{"compound": "Mo2Co3Si", "space_group": "P63/mmc", "method": "r2SCAN", "remark": "the magnetic order is undecided", "magnetic moment per formula unit [μB]": 0.69}
{"compound": "LiMnVO4", "space_group": "Cmcm", "method": "PBEsol", "remark": "not the ground state", "magnetic moment [μB/formula unit]": 5.00}